First-principles data

According to r2SCAN, MoTa4Zr (space group No. 38) (under biaxial strain of -1.5% in the (010) plane) has a maximum distance from Ta to its first-shell neighbors of 3.427 Å and a strain perpendicular to the (010) plane of 1.840 %.